r2SCAN predicts that tetragonal Ca₂Rb₂CsF₇ (I4/mmm) has a unit cell volume of 460.3 Å³, a number of atoms in the cell of 24 and a volume per atom of 19.18 Å³.

r2SCAN gives monoclinic Al₆Zn₂Mg (C2/m) a volume of the conventional unit cell (18 atoms) of 292.7 Å³.

r²SCAN+rVV10 predicts that rhombohedral HgAsP (R3m) has a unit cell volume (hexagonal axes, 9 atoms) of 223.0 Å³ and a volume per atom of 24.78 Å³.

PET-OMat-S (machine-learned potential) predicts that tetragonal TaGeSi (P4/mmm) has a conventional cell volume of 93.62 Å³ and a number of formula units Z of 2.

PBE predicts that orthorhombic Sn₂Ac (Cmcm) has a volume of the unit cell (12 atoms) of 399.2 Å³.

PBEsol predicts that monoclinic In₂SrBa₂As₄ (C2/m) has a volume of the unit cell of 524.4 Å³ and a number of atoms in the cell of 18.

PBE gives stannite SnMnCu₂S₄ (I4̄2m) a unit cell volume (Z = 2) of 330.9 Å³.

rev-vdW-DF2 predicts that trigonal WPbS₂Se₂ (P3̄m1) has a cell volume V of 133.4 Å³ and a number of atoms in the cell of 6.

r²SCANh predicts that LaBi3Ni4O12 (P1) has a cell volume (20 atoms) of 233.0 Å³.

r²SCAN0 predicts that hexagonal Co₃Nb (P6₃mc) has a volume of the unit cell (24 atoms) of 318.2 Å³.

r²SCAN+D3(BJ)-ATM predicts that orthorhombic Sn₂ZrHfO₈ (Immm) has a conventional cell volume (24 atoms) of 297.1 Å³.

HSEsol gives orthorhombic PdI₂O₆ (Pbca) a cell volume (Z = 4) of 519.5 Å³.

MS2 predicts that antifluorite Li₂S (Fm3̄m) has a cell volume V of 182.3 Å³, a number of formula units Z of 4 and a volume per atom of 15.19 Å³.

LDA predicts that corundum-type In2O3 (R-3c) has a volume of the conventional unit cell (hexagonal axes, 30 atoms) of 378.2 Å³.

PBEsol predicts that tetragonal Sn₂Ag₅ (P4/mmm) has a unit cell volume (Z = 1) of 138.3 Å³ and a volume per atom of 19.75 Å³.

PBEsol predicts that orthorhombic Ti₂YKO₆ (Amm2) has a cell volume V (20 atoms) of 232.5 Å³ and a volume per atom of 11.63 Å³.

r2SCAN gives monoclinic Rb₂BrF₆ (C2/m) a cell volume (Z = 2) of 309.1 Å³ and a volume per atom of 17.17 Å³.

PBEsol gives HfZrNb2O8 (Pmm2) a volume of the conventional unit cell (12 atoms) of 127.3 Å³.

r2SCAN gives rhombohedral Sn₅S₂Se₂Te (R3m) a volume of the conventional unit cell (hexagonal axes, 30 atoms) of 829.1 Å³ and a volume per atom of 27.64 Å³.

PET-OMat-S (machine-learned potential) gives rhombohedral CuLaSTe (R3̄m) a volume of the conventional unit cell (hexagonal axes, 24 atoms) of 624.5 Å³ and a volume per atom of 26.02 Å³.

MACE-MPA-0 (machine-learned potential) predicts that tetragonal AlTlIn₂Sb₄ (P4̄m2) has a cell volume V of 279.2 Å³ and a number of formula units Z of 1.

PET-MAD-S 1.6 (machine-learned potential) gives TaWSi (Ima2) a cell volume V (Z = 4) of 181.7 Å³.

rev-vdW-DF2 gives alpha-GeSe a unit cell volume of 191.0 Å³ and a number of atoms in the cell of 8.

SevenNet-l3i5 (machine-learned potential) gives rhombohedral Ta₂BaAs₂O₁₁ (R3̄m) a unit-cell volume (hexagonal axes) of 779.9 Å³, a number of formula units Z of 3 and a volume per atom of 16.25 Å³.

MACE-MPA-0+D3(BJ) (machine-learned potential) gives monoclinic In₂HgCu₂Se₅ (Cm) a volume of the unit cell of 507.4 Å³ and a number of formula units Z of 2.

BEEF-vdW gives TaMnAu6 (C2/m) a unit cell volume (16 atoms) of 287.3 Å³.

r2SCAN predicts that orthorhombic Li₂Rb₂TeSe (Imma) has a unit-cell volume of 713.6 Å³ and a number of atoms in the cell of 24.

PBE+D3 predicts that GaAlPSb (Pmm2) has a volume of the unit cell (4 atoms) of 99.31 Å³ and a volume per atom of 24.83 Å³.

PBE predicts that cubic NbLuBa₂O₆ (Fm3̄m) has a volume of the unit cell of 599.5 Å³ and a number of formula units Z of 4.

SCAN predicts that trigonal Mn₈MoW₃ (P3m1) has a volume of the conventional unit cell of 142.9 Å³ and a number of formula units Z of 1.

r2SCAN gives HfTaO3N (P21/c) a cell volume V of 265.9 Å³ and a number of atoms in the cell of 24.

rigid-ion Morse (force field) gives pyrophanite (MnTiO3) (R-3) a unit cell volume (hexagonal axes, 30 atoms) of 336.5 Å³.